Calculated properties

We ran DFT (r2SCAN) on Li6Pu2O7 (space group P-1) and found that its energy above the convex hull is 44 meV/atom, its cohesive energy per atom is 4.97 eV atom⁻¹, its volumetric mass density is 5.84 g cm⁻³ and its SOC-corrected formation energy is -2.596 eV atom⁻¹. We ran DFT (r2SCAN) on TaPt9Cu2 (space group P4/mmm) and found that its electronic density of states at the Fermi level N(EF) is 1.06 per eV per atom. We ran r2SCAN+U on Fe2Mo3O12 (space group Pbcn) and found that its DOS effective mass md* of the conduction band is 14 m_e, its effective density of states at the conduction band edge at 300 K is 1.3e+21 cm⁻³, its CB1–CB2 separation within the CBM spin channel is 0.00 eV, its effective mass of holes is 28 m_e, its hole density-of-states effective mass is 17 m_e and its 300 K effective density of valence-band states NV is 1.7e+21 cm⁻³. When Lu5Re2O12 (space group C2/m) is calculated with hybrid DFT (HSE06), the calculated smallest valence-to-conduction band separation at the same k-point is 0.62 eV. When Np2Rh2Zn (space group P4/mbm) is calculated with DFT (r2SCAN), the net magnetization is 1.4 μB per atom. We ran r2SCAN+U+rVV10 on CrICl2 (space group C2/m) and found that its monolayer EA is 4.86 eV, its net moment μ_net of the free-standing layer is 3 μB per formula unit, its single-layer thickness (outermost atoms, center to center) is 3.14 Å, its layer-to-layer distance in the crystal is 6.09 Å and its shortest interatomic distance between layers is 3.75 Å. When Li7Zn (space group Fm-3m) is calculated with DFT-PBEsol, the electronic DOS in a window of about ±0.2 eV centered on the Fermi energy is 0.481 states/eV per atom. We ran DFT (r2SCAN) on La4ZnAl (space group C2/m) and found that its saturation magnetization is 0.14 T and its DOS spin polarization at EF is 30 %. We ran hybrid DFT (HSE06) on HfZrPt2AlBi (space group I-4) (ε_[001] = +1%, uniaxial) and found that its calculated direct band gap is 1.220 eV. When RbLi3S2 (space group C2/m) is calculated with hybrid DFT (HSE06), the calculated direct band gap is 4.217 eV. We ran hybrid DFT (HSE06) on hydrogen at an interstitial site in CaSc2O4 (space group Cmcm) and found that its (+/-) transition level above the valence band is 4.27 eV and its (+/-) transition level below the conduction band is 0.22 eV. We ran DFT (r2SCAN) on Rh2TeO6 (space group P42/mnm) and found that its volumetric mass density is 7.27 g cm⁻³, its decomposition energy (negative if stable) is 4 meV/atom and its cohesive energy per atom is 4.34 eV atom⁻¹. When the Ag3CuAl2 (110) surface (space group P4mm) (slab thickness = 4.3 Å) is calculated with DFT (LDA) (remark: doubtful: it includes the strain energy of another functional's geometry), the specific surface energy is 1.3 J/m2. When InF3 (space group Pnma) is calculated with DFT (r2SCAN), the DOS effective mass md* of the conduction band is 0.50 m_e, the effective density of states at the conduction band edge at 300 K is 9e+18 cm⁻³, the energy distance from the lowest conduction band to the next is 2.24 eV, the effective mass of holes is 3.8 m_e, the hole density-of-states effective mass is 11 m_e and the 300 K effective density of valence-band states NV is 8.8e+20 cm⁻³. When CeNiIn (space group P-62m) is calculated with DFT (r2SCAN), the In 5s orbital occupancy per atom is 1.1, the indium 5s band centre (filled states only, Fermi level at zero) is -5.68 eV, the In 5p orbital occupancy per atom is 2.1 and the indium 5p band centre (filled states only, Fermi level at zero) is -2.21 eV. When Ba2Ti3TaAs4O2 (space group Pmma) is calculated with DFT (r2SCAN), the shear modulus of elasticity is 42 GPa and the Young modulus is 108 GPa. We ran r2SCAN+D3(BJ) on chalcopyrite InGaP2 and found that its formation energy is -0.4 eV atom⁻¹. We ran DFT (r2SCAN) on Ca3Cu2Sb3 (space group Cmcm) and found that its nearest-neighbour Cu–Sb distance is 2.63 Å, its nearest-neighbour Ca–Sb distance is 3.08 Å and its nearest-neighbour Ca–Cu distance is 3.10 Å. When hydrogen at an interstitial site in Ba2GeAs2 (space group P21/c) (at the defect's most favorable μ limit) is calculated with r2SCAN+rVV10 with HSE06 band edges, the defect formation energy E^f for a mid-gap Fermi level is 1.29 eV. When Ca2Cu3O4Br2 (space group I4/mmm) is calculated with r2SCAN+U, the electric field gradient (EFG) Vzz at calcium nuclei is 0.50 ×10²¹ V/m², the calcium electric field gradient (EFG) asymmetry parameter is 0.00, the magnitude of the Ca quadrupole coupling constant is 0.492 MHz, the frequency of the uppermost Ca NQR line is 0.105 MHz, the electric field gradient (EFG) Vzz at oxygen nuclei is 6.82 ×10²¹ V/m² and the oxygen electric field gradient (EFG) asymmetry parameter is 0.96. When Y2MnIr3 (space group P63/mmc) is calculated with DFT (r2SCAN), the highest magnetic moment on any atom is 3.48 μB, the saturation magnetization is 0.00 T, the magnitude of the spin polarisation of the Fermi-level density of states is 0.00 % and the FM stabilisation energy against the most favourable competing order is -85.4 meV per magnetic atom. We ran r2SCAN+rVV10 on C13H15F5OZn (space group P-1) and found that its nearest-neighbour H–C distance is 1.09 Å, its nearest-neighbour C–F distance is 1.33 Å, its nearest-neighbour spacing d(C–C) is 1.38 Å, its nearest-neighbour C–O distance is 1.43 Å and its nearest-neighbour Zn–C distance is 1.92 Å. When ScCrFe (space group C2/m) is calculated with DFT (r2SCAN), the Sc 3d contribution to N(EF) in states per eV per Sc atom is 0.71, the Cr 3d contribution to N(EF) in states per eV per Cr atom is 0.41 and the Fe 3d contribution to N(EF) in states per eV per Fe atom is 0.53. We ran r2SCAN+rVV10 on CH3Cl3Te (space group P21/c) and found that its valence-band separation Ev1 − Ev2 is 0.07 eV. When cubic SrNiO3 is calculated with r2SCAN+U, the atomic volume is 11 Å^3/atom. We ran r2SCAN+rVV10 on C4H12CuN8 (space group P-1) and found that its electric field gradient (EFG) Vzz at copper nuclei is -9.01 ×10²¹ V/m², its copper electric field gradient (EFG) asymmetry parameter is 0.12, its magnitude of the Cu quadrupole coupling constant is 47.9 MHz and its frequency of the uppermost Cu NQR line is 24.0 MHz. We ran r2SCAN with HSE06 band edges on aluminum substituting for silicon in CaSi(BO3)2 (space group R-3) and found that its zero-phonon transition energy for electron capture by the q = 0 defect is 6.09 eV, its relaxation energy for electron capture in charge state 0 is 1.40 eV, its mean phonon energy of the q → q − 1 electron-capture transition with q = 0 is 96 meV, its Huang–Rhys factor S (lower bound, electron capture, q = 0) is 14.6, its classical energy barrier to non-radiative electron capture by the defect in charge state 0 is 3.93 eV and its vertical emission energy for radiative electron capture by the 0 state is 4.69 eV. We ran DFT (r2SCAN) on LaSc2Si4 (space group Immm) (remark: metallic, and in good metals electrons carry most of the heat) and found that its K/G is 1.61, its longitudinal acoustic velocity is 6.61 km s⁻¹, its S-wave velocity VS is 3.85 km s⁻¹, its mean sound velocity vm is 4.27 km s⁻¹, its ΘD is 471 K and its minimum lattice contribution to the thermal conductivity is 1.1 W/(m·K). We ran DFT (r2SCAN) on Y6Ge2As3Se (space group C2/m) and found that its reflectance trough wavelength is 550 nm and its dip reflectivity R_dip is 31 %. We ran r2SCAN+rVV10 on Cu2HgGeTeSe3 (space group Cm) and found that its total DOS at the Fermi energy calculated with SOC is 0.013 per eV per atom. We ran r2SCAN with HSE06 band edges on magnesium substituting for copper in CuPN2 (space group I-42d) (μi fixed by the host's decomposition phases) and found that its defect formation energy E^f for a mid-gap Fermi level is 2.45 eV. When Gd2Au (space group Pnma) is calculated with DFT (r2SCAN), the Gd 5d contribution to N(EF) in states per eV per Gd atom is 0.79, the Gd 4f contribution to N(EF) in states per eV per Gd atom is 0.042 and the Au 5d contribution to N(EF) in states per eV per Au atom is 0.072.